Al2As8Ga5In (C2) by HSE06 => unit-cell volume 754.6 Å³, number of formula units Z 2
Cs2PbGeO4 (C2) by PBEsol => unit-cell volume 383.5 Å³, number of formula units Z 2
TeZr (P4/nmm) by PET-MAD-S 1.6+D3(BJ) (machine-learned potential) => unit-cell volume 101.3 Å³, number of formula units Z 2
B19 PtV by LDA => unit-cell volume 54.10 Å³, number of formula units Z 2, volume per atom 13.52 Å³